First-principles data

When Tc in Cu is calculated with r2SCAN meta-GGA, the change in stacking fault energy per unit solute concentration is 0.608 mJ/m² per at.%, the stacking fault energy (SFE) of the pure host is 51.1 mJ/m² and the lattice volume expansion per solute atom is 4.33 Å^3.

When a Li substitutional on Ca in calcium pyroantimonate (Ca₂Sb₂O₇) (space group Imma, no. 74) (under growth conditions most conducive to the defect, on the 4a site at (0, 0, 0)) is calculated with r2SCAN with HSE06 band edges (remark: further charges may be stable), the formation energy in the +1 charge state with the Fermi level at the valence band maximum is 2.04 eV, the formation energy in the 0 charge state with the Fermi level at the valence band maximum is 1.85 eV and the formation energy in the -1 charge state with the Fermi level at the valence band maximum is 3.07 eV.

When C19H14NP (space group P-1) is calculated with r2SCAN+rVV10, the 2p orbital population per N atom (occupied states) is 3.5 and the occupied N 2p band center relative to the valence band maximum is -3.45 eV.

When V₄MgO₁₀ (space group Amm2, no. 38) is calculated with r2SCAN+U shifted to the HSE06 gap, the calculated absorption edge offset above E_g is 0.37 eV, the direct absorption edge (α = 10 μm⁻¹) is 4.27 eV, the optical absorption coefficient for vertical transitions at a wavelength of 589 nm is 0.069 per μm and the ideal PCE at 0.5 μm absorber thickness (direct transitions only) is 5.7 %.

When Al₃AgAs₂Te₂ (space group P4̄m2, no. 115) (under biaxial strain of -0.8% in the (100) plane) is calculated with r2SCAN meta-GGA (remark: without LO-TO splitting), the highest phonon wavenumber at q = 0 (without LO–TO splitting) is 380 cm⁻¹.

We ran PET-OMAD-S (machine-learned potential) on In7P2As5 (space group R3m) and found that its C44 is 22.74 GPa, its VRH Poisson's ratio is 0.293, its empirical Vickers hardness estimate is 4.015 GPa, its longitudinal sound velocity v_l (polycrystalline) is 4.115 km s⁻¹, its transverse acoustic velocity v_T in polycrystalline form is 2.226 km s⁻¹ and its θ_D from elastic constants is 245.3 K.

We ran r2SCAN meta-GGA on Zn3Al2S6 (space group R3) (remark: the crystal is unstable) and found that its reaction energy for loss of solid sulfur is 1.82 eV per S atom.

We ran SevenNet-l3i5 (machine-learned potential) on MoTiAl2 (space group P4/mmm) (remark: without LO-TO splitting) and found that its highest phonon wavenumber at q = 0 (without LO–TO splitting) is 365 cm⁻¹.

When Co₆FeMo (space group P4/mmm, no. 123) is calculated with r2SCAN meta-GGA, the reflectance at a wavelength of 450 nm is 64 %, the reflectance at a wavelength of 550 nm is 67 %, the reflectance at a wavelength of 633 nm is 68 % and the reflectance at a wavelength of 650 nm is 69 %.

When ZnMnAsO6 (space group P-31c) (at 600 K) is calculated with r2SCAN+U (remark: metallic, and in good metals electrons carry most of the heat; the lattice part leaves out scattering by electrons, so may be too high), the κ_lat (a axis) is 3.1 W/(m·K), the LTC along the b-axis is 3.1 W/(m·K) and the c-axis lattice thermal conductivity is 2.3 W/(m·K).

We ran r2SCAN+D3(BJ) on a neutral Ag vacancy in Ga₄Zn₇Ag (space group P3̄m1, no. 164) (48 atoms per supercell, pure elements as reference) and found that its defect formation energy is 0.7 eV.

We ran DFT (PBEsol) on CdAgSbSe₂ (space group P2₁/m, no. 11) and found that its average nearest-neighbor distance is 2.609 angstrom, its b-axis length is 5.509 angstrom, its c-axis lattice parameter is 7.426 angstrom, its angle β between the conventional lattice vectors a and c is 102.4 ° and its average Cd-site bond length (5 nearest neighbors) is 2.888 angstrom.